First-principles data

r2SCAN+U run on CaLa2Mn3O9 [P-3c1] finished: ωp = 2.92 eV, root-mean-square Fermi velocity = 6.39 ×10⁵ m/s, resistivity–mean free path product (ρλ) = 38.0 ×10⁻¹⁶ Ω m², minimum plasma energy ħω_p = 2.89 eV, maximum plasma energy ħω_p = 2.97 eV, ρ × λ (best axis) = 36.4 ×10⁻¹⁶ Ω m²
r²SCAN run on Ir₃Sn₇ [Im3̄m] finished: 11 component of the elastic stiffness tensor in Voigt notation = 232 GPa, 12 component of the elastic stiffness tensor in Voigt notation = 76.8 GPa, 44 component of the elastic stiffness tensor in Voigt notation = 71.7 GPa